Simulation summary

According to the RPA on two polymorphs, O2Si in P6_222, #180 has a correction by the RPA to the energy above the start of 0.0 meV per atom, an energy above the start by the RPA of 0.0 meV per atom and a lowering by the RPA of the energy above the start of 0.0 meV per atom.